First-principles data

Within GGA-PBEsol, Rb2NiH4 (space group I4/mmm) (remark: doubtful) is found to have a directional harmonic mean hole mass ⟨1/mh*⟩⁻¹ of 8.963 m_0.
Within r²SCAN, CaAgSn (space group Imm2) is found to have a volume per atom of 24.6 Å³/atom.